Simulation summary

1. (110) anti-K2NiF4-type Sr₄P₂O surface, half a layer of Sr termination above Sr₂P₂O, from the bulk band edges: hybrid DFT (HSE06) conduction band minimum below the vacuum level 0.44 eV
2. InP, diffusion of interstitial Ni, neutral charge state: DFT (r2SCAN) 3D migration barrier 0.75 eV
3. monoclinic HfO2 in P21/c, C on O's site next to a vacancy of O: DFT (r2SCAN) lowest total energy found for defects 4.81 Å apart minus that of the nearest pair in the 0 charge state 1.38 eV
4. CdRh₄Gd in No. 216: DFT (r2SCAN) gadolinium 5d density of states at the Fermi energy per eV per gadolinium atom 0.49, gadolinium 4f density of states at the Fermi energy per eV per gadolinium atom 0.020, rhodium 4d density of states at the Fermi energy per eV per rhodium atom 1.01, cadmium 4d density of states at the Fermi energy per eV per cadmium atom 0.006
5. cubic double perovskite CuBiCs₂Br₆: r2SCAN shifted to the HSE06 gap+SOC static refractive index n(0) 2.39, electronic dielectric constant 5.71, refractive index at a wavelength of 589 nm 3.01, photon energy at which the direct absorption coefficient reaches 1 μm⁻¹ 2.19 eV, theoretical optical absorption onset relative to Eg 0.72 eV, photon energy at which the direct absorption coefficient reaches 10 μm⁻¹ 2.41 eV
6. Pd₉MnMg₂ in No. 123: DFT (r2SCAN) magnesium electric field gradient (Vzz) 0.02 ×10²¹ V/m², manganese electric field gradient (Vzz) -0.26 ×10²¹ V/m², ηQ(Mn) 0.00, Mn quadrupolar coupling magnitude 2.07 MHz, highest pure quadrupole resonance frequency of manganese 0.622 MHz
7. Ga3AlBP5 in Imm2: hybrid DFT (HSE06) theoretical bandgap 1.47 eV
8. HgCu₂Zr in No. 225, on the lattice of ZrCu2Zn: DFT (PBEsol) electronic density of states near the Fermi level (within about 0.2 eV) 0.305 states/eV per atom, ⟨vF⟩ 5.772 10⁵ m/s
9. Pd₅NbMg₄ in No. 123: DFT (r2SCAN) formation energy from the elements -0.61 eV per atom
10. CuGe₂As₃ in No. 9: r2SCAN+rVV10 elongation ratio of the Wulff shape 1.03, flatness of the equilibrium crystal habit 1.02, area-averaged γ of the equilibrium crystal shape (ECS) 0.874 J/m^2, E_f of a 5 nm nanoparticle 0.092 eV per atom, sphericity of the Wulff shape 0.96
11. LuVB₂O₆ in No. 148: r2SCAN+U cell volume per atom 10.1 Å³ per atom
12. NpCu5Al7 in Imm2: DFT (r2SCAN) Cu–Al nearest-neighbor distance 2.51 Å, nearest-neighbour Cu–Cu distance 2.51 Å, nearest-neighbour Al–Al distance 2.64 Å, Np–Al nearest-neighbor distance 3.01 Å
13. baryte (BaSO₄), interstitial H atom (Hᵢ), in the growth that favours it most: r2SCAN with HSE06 band edges defect formation energy at the valence band maximum (q = +1) -1.95 eV, defect formation energy at the valence band maximum (q = 0) 3.20 eV, defect formation energy at the valence band maximum (q = -1) 6.47 eV
14. Ni₃Fe₄Mn in No. 25: DFT (PBEsol) (remark: doubtful) electronic density of states near the Fermi level (within about 0.2 eV) 1.067 states/eV per atom, spin polarization near the Fermi level -8.26 %, largest local magnetic moment (spin contribution) 2.585 Bohr magnetons
15. PuInCl₅ in No. 15: r2SCAN+rVV10 E_hull 226 meV per atom, cohesive energy (E_coh) 3.62 eV per atom, density 4.31 g/cm³, formation energy per atom including spin-orbit coupling -1.788 eV per atom
16. Er (0001)/Pd₃Sn (111) stack: r2SCAN+rVV10 work of separation per unit area 3.39 J/m^2, closest atomic contact across the interface 2.61 Å, work function of Er minus that of Pd₃Sn -1.48 eV
17. SnAg₂BaTeS₃ in No. 1: r2SCAN+rVV10 shifted to the HSE06 gap static refractive index n(0) 2.60, electronic dielectric constant 6.78, refractive index at a wavelength of 589 nm 2.90, Δn (long-wavelength limit) 0.209, birefringence at a wavelength of 589 nm 0.368, photon energy at which the direct absorption coefficient reaches 1 μm⁻¹ 2.17 eV
18. Ag2BrCl3 in Pm, sheet, 2 layers: rVV10 cleaving energy 0.33 J/m^2
19. Au₃Ba₂Sb in No. 69: DFT (r2SCAN) volume-normalised absorption cross-section of a small spherical particle in water over 400–700 nm 22 μm²/μm³, volume-normalised absorption cross-section of a small spherical particle in water over 700–1350 nm 5.1 μm²/μm³
20. Cu₂SrO₂ in No. 141: BEEF-vdW lattice parameter a 5.606 Å, cell parameter along the c axis 9.892 Å [experiment: a = 5.48 Å (single crystal, X-ray diffraction)]
21. Co₅MoTi₄ in No. 123: DFT (r2SCAN) theoretical bandgap 0.00 eV
22. Nb₂Ba₃NaO₉ in No. 164: AM05 electronic density of states near the Fermi level (within about 0.4 eV) 0.685 states/eV per atom
23. K4GeO3(NH2)2 in P21/c: DFT (r2SCAN) density 2.51 g/cm³, decomposition energy ΔEd (compound minus competing phases) 1 meV per atom, cohesive energy (E_coh) 3.57 eV per atom
24. RuLaGeSi in No. 11: DFT (PBEsol) bulk modulus B0 122 GPa
25. Ga₄As₃P in No. 215, P-site vacancy (V_P), in the growth that favours it most: r2SCAN with HSE06 band edges (remark: further charges may be stable) defect formation energy at the valence band maximum (q = +3) 2.05 eV, defect formation energy at the valence band maximum (q = +2) 2.29 eV, defect formation energy at the valence band maximum (q = +1) 2.21 eV, defect formation energy at the valence band maximum (q = 0) 3.05 eV, defect formation energy at the valence band maximum (q = -1) 3.67 eV, defect formation energy at the valence band maximum (q = -2) 5.19 eV
26. SnHf₈Cr₈Ag₇S₃₂ in No. 42: DFT (r2SCAN) density 5.37 g/cm³, decomposition energy ΔEd (compound minus competing phases) 35 meV per atom, cohesive energy (E_coh) 4.68 eV per atom, density of states at the Fermi energy 0.22 per eV per atom
27. K₂BC₃N₃ in No. 43: DFT (r2SCAN) formation energy from the elements -0.29 eV per atom
28. BiErK₂Se₄ in No. 10: r2SCAN+rVV10 shifted to the HSE06 gap index of refraction at 589 nm almost perpendicular to the ab-plane 2.63, 589 nm refractive index along an indicatrix axis inclined at 5° to a 2.98, refractive index nb at 589 nm 2.98
29. BaSrMn2O6 in P63/mmc, at 600 K: r2SCAN+U phonon frequency below which 50% of the heat is carried for a grain size of 100 nm 103 cm^-1, phonon frequency below which 90% of the heat is carried for a grain size of 100 nm 418 cm^-1
30. CsBrO₃ in No. 160: DFT (r2SCAN) average Bader volume of Cs 34.9 Å^3, average Bader volume of Br 14.6 Å^3, average Bader volume of O 17.1 Å^3
31. PaCs₃F₈ in No. 15: DFT (r2SCAN) formation energy from the elements -3.64 eV per atom
32. Al₃CoMg₃Ge₂ in No. 189: DFT (r2SCAN) average Bader volume of Mg 6.0 Å^3, average Bader volume of Co 31.2 Å^3, average Bader volume of Al 10.9 Å^3, average Bader volume of Ge 34.0 Å^3